First-principles data

r2SCAN+rVV10 predicts that V2SeS3 (#6) has a net magnetic moment of the monolayer of 2.04 μB per formula unit, a layer thickness between outermost atomic planes of 3.02 angstrom, a bulk layer spacing d of 5.82 angstrom and a shortest interlayer contact of 3.44 angstrom.